{"formula": "Mn₈Co₁₃As₈", "sg": "No. 119", "xc": "DFT (r2SCAN)", "modulus of elasticity in shear [GPa]": 78, "elastic modulus [GPa]": 205}